DFT results

CaAl2Si2-type BaMg₂As₂ [P3̄m1], hole trapped by its own lattice distortion | r2SCAN+rVV10 (remark: no self-trapped carrier was found) | trapping energy: 0.00 eV
Ca6GaN5 [P63/mcm], (10-12) surface, ending in Ca over N, Ca and CaN, from the bulk band edges | DFT-HSE06 | E_vac − E_CBM: 1.61 eV
LuAG (lutetium aluminium garnet), zirconium at the lutetium position, optimal growth conditions for forming the defect | r2SCAN with HSE06 band edges | ΔHf (EF = E_VBM + Eg/2): -0.94 eV
V3Si2O8 [Pc] | r2SCAN+U and HSE06 | maximum polar-mode LO frequency ωLO: 1060 1/cm
Zr3Ni2AuAl3 [P-62m] | DFT-r2SCAN | magnitude of CQ(Ni): 4.38 MHz | position of the highest-frequency peak in the nickel NQR spectrum: 2.19 MHz | main component Vzz of the EFG tensor at Al: -0.88 ×10²¹ V/m² | (Vxx − Vyy)/Vzz at the Al site: 0.54 | magnitude of CQ(Al): 3.11 MHz | position of the highest-frequency peak in the aluminum NQR spectrum: 0.887 MHz
HfZr₂Ru₃Ge₂Si [Amm2] | DFT-r2SCAN | cell volume per atom: 16.1 Å³/atom
Tm₃Ru₂Ge₃ [Cmcm] | DFT-r2SCAN | thulium 5d occupation number per atom: 2.0 | barycentre of the filled part of the Tm 5d band referenced to the Fermi energy: -2.42 eV | ruthenium 4d occupation number per atom: 7.5 | barycentre of the filled part of the Ru 4d band referenced to the Fermi energy: -2.24 eV | germanium 4s occupation number per atom: 1.3 | barycentre of the filled part of the Ge 4s band referenced to the Fermi energy: -9.05 eV
B2 YIr [Pm3̄m] | DFT-r2SCAN | reflectance dip wavelength: 470 nm | minimum reflectance of the dip: 27 %
Ba2HfO4 [I4/mmm], O vacancy, site 4e at 0 0 0.16 | r2SCAN with HSE06 band edges (remark: further charges may be stable) | ZPL (h⁺ capture at q = +1): 2.81 eV | dFC (hole capture, initial charge state +1): 0.75 eV | mean phonon energy ħω for hole capture at q = +1: 44 meV | lower bound to the Huang-Rhys S factor for hole capture at a centre in charge state +1: 17.0 | classical barrier for nonradiative hole capture in charge state +1: 1.42 eV | emission peak energy for radiative hole capture in charge state +1: 2.06 eV
R3̄m BaTiF₆(112̄0)/P6₃/mmc SrIn₂P₂(0001) interface | r2SCAN+rVV10 with HSE06 band edges | valence band offset ΔEv (positive if lower in the substrate): -5.63 eV | conduction band offset ΔEc (positive if lower in the substrate): 0.00813 eV
CdMoF₆ [R3̄] | DFT-PBEsol | cell volume per atom: 15.4 Å³/atom
pyrite-type platinum diarsenide, vacant platinum site, optimal growth conditions for forming the defect | r2SCAN with HSE06 band edges (remark: further charges may be stable) | ΔHf (EF = E_VBM + Eg/2): 3.86 eV